Computed values

Task: estimate the r²SCAN+rVV10 with HSE06 band edges result for a K2SiF6(111)/SnO2(101) stack.
Answer: barrier height for holes going from the film to the substrate -1.24 eV and barrier height for electrons going from the substrate to the film 6.11 eV